First-principles data

[r2SCAN+rVV10] Na3LuCl6 (P21/c): V/N = 23.8 Å^3/atom